Within r2SCAN+U+rVV10, Mo2OF8 (C2/m) is found to have a me* of 2.30 m₀.
Within optB86b-vdW, cubic intermetallic ZrNbAl₄ (F4̄3m, No. 216) is found to have a wavenumber of the lowest-lying optical phonon at the Brillouin zone centre (negative if imaginary) of 140.8 cm-1.
orthorhombic yttrium chromate(VI) (Fddd, No. 70) was studied in r²SCAN, where its electron Fröhlich parameter αe equals 3.09, its Eb (electron polaron) equals 177 meV, its electron polaron effective mass equals 2.5 m₀ and its mean polar LO phonon energy equals 55 meV.
Within r2SCAN+rVV10, orthorhombic BaCmAgPo₃ (Cmcm, No. 63) is found to have a hull distance of 0.0 meV atom⁻¹, an atomisation energy per atom of 3.99 eV/atom, a ρ of 8.90 g/cm^3, a net magnetic moment of 0.00 μB per formula unit and a formation energy with SOC of -1.078 eV/atom.
Within r²SCAN, Hf2GeSb (R3m) is found to have a magnitude of the Sb quadrupole coupling constant of 27.6 MHz and a maximum antimony nuclear quadrupole resonance (NQR) frequency of 8.28 MHz.
Within r²SCAN, cubic intermetallic MgScPtRh (F4̄3m, No. 216) (remark: without LO-TO splitting) is found to have an ω_max(Γ) of 301 cm-1.
Within r2SCAN+DMFT at 600 K, paramagnetic, Ti5MoN6 (P63/mmc) (double counting: following, bands: r2scan, kelvin: 600) is found to have a paramagnetic DMFT band gap of 0.0 eV, a DMFT mass renormalization of 1.19, a DMFT Sommerfeld coefficient per mole of formula units of 16.7 mJ/(mol K²), a local magnetic moment at long times in dynamical mean-field theory of 0.17 μB and a DMFT instantaneous local magnetic moment of 1.632 μB.
Within r2SCAN+U, monoclinic Cu₂NiSnO₄ (copper nickel tin oxide) (P2/m, No. 10) is found to have a magnetization M of 0.0 μB/atom.
rhombohedral AlKC₂O₆ (R3̄, No. 148) was studied in r²SCAN (remark: without LO-TO splitting), where its ω_max(Γ) equals 1455 cm-1.
The (1 1 1) facet of tetragonal Ca₃ZnO₄ (calcium zinc oxide) (P4/mmm, No. 123) (outermost layer CaO, subsurface ZnO, from the bulk band edges) was studied in r²SCAN, where its surface IP equals 4.2 eV.
Within r2SCAN + SOC, tetragonal intermetallic TiMnCu₄In₂ (P4/mmm, No. 123) is found to have an orbital magnetic moment of titanium with spins along c of -0.002 μB and a Ti orbital moment for magnetization along the a axis of -0.005 μB.
monoclinic C₄H₇I₂NS₂ (Cc, No. 9) ([010] axis strained uniaxially by +2.4%) was studied in DSH+SOC, where its theoretical band gap equals 4.1 eV.
Within r2SCAN+rVV10, RbTcHCl6 (P1) is found to have a magnitude of the Tc quadrupole coupling constant of 33.9 MHz, a maximum technetium nuclear quadrupole resonance (NQR) frequency of 5.64 MHz, a hydrogen electric field gradient (Vzz) of 0.83 ×10²¹ V/m², a H-site field-gradient asymmetry parameter of 0.16, a magnitude of the H quadrupole coupling constant of 0.057 MHz and a maximum hydrogen nuclear quadrupole resonance (NQR) frequency of 0.045 MHz.
belovite-type NaSr₃GdP₃O₁₂F was studied in r²SCAN, where its O 2p PDOS per atom integrated over occupied states equals 5.1, its centroid of the occupied O 2p PDOS (E_VBM = 0) equals -2.21 eV, its F 2p PDOS per atom integrated over occupied states equals 5.8 and its centroid of the occupied F 2p PDOS (E_VBM = 0) equals -2.33 eV.
Within r²SCAN, tetragonal ZrPd₂P₂ (zirconium palladium phosphide) (I4/mmm, No. 139) is found to have a magnetization M of 0.0 μB/atom.
monoclinic TlNBr (P2₁/c, No. 14) was studied in r2SCAN+rVV10, where its me* equals 1.20 m₀.
Within r2SCAN+rVV10, rhombohedral ZnCdTeSe (R3m, No. 160) is found to have a tellurium electric field gradient (Vzz) of 14.7 ×10²¹ V/m², a Te-site field-gradient asymmetry parameter of 0.00, a selenium electric field gradient (Vzz) of -5.04 ×10²¹ V/m² and a Se-site field-gradient asymmetry parameter of 0.00.
Ruddlesden-Popper Sr3Mo2O7 (I4/mmm) was studied in r2SCAN+rVV10, where its average volume per atom equals 13 Å³/atom.
cubic Au₆SnSb (gold tin antimonide) (Fm3̄m, No. 225) was studied in mBEEF, where its theoretical band gap equals 0.0 eV.
tetragonal intermetallic Sc₂RuNi (P4/mmm, No. 123) (P = 5 GPa) was studied in GGA-PBEsol, where its theoretical band gap equals 0.0 eV.
orthorhombic TaNiSe₃ (tantalum nickel selenide) (Ama2, No. 40) was studied in r2SCAN+rVV10, where its magnitude of the Ta quadrupole coupling constant equals 703 MHz and its maximum tantalum nuclear quadrupole resonance (NQR) frequency equals 143 MHz.
Y2Co2In2C (C2/m) was studied in r²SCAN, where its In 5p PDOS per atom integrated over occupied states equals 2.4, its DOS-weighted average of E − EF over occupied In 5p states equals -2.36 eV, its C 2p PDOS per atom integrated over occupied states equals 3.3 and its DOS-weighted average of E − EF over occupied C 2p states equals -3.98 eV.
Within r2SCAN+rVV10 with HSE06 band edges, P42/mnm MgF2(101) on Pbam Ca2SnO4(010) is found to have a valence-band edge of MgF₂ above that of Ca₂SnO₄ of -3.39 eV and a conduction-band edge of MgF₂ above that of Ca₂SnO₄ of 1.76 eV.
Within r2SCAN+U, ilmenite cobalt titanium trioxide (temperature: 300 K) is found to have a third-order force as a percentage of the second-order force for classical thermal displacements of 15, a Γ_4ph as a percentage of Γ_total for heat-carrying phonons of 5 and a percentage of κ_lat carried by phonon coherences of 5.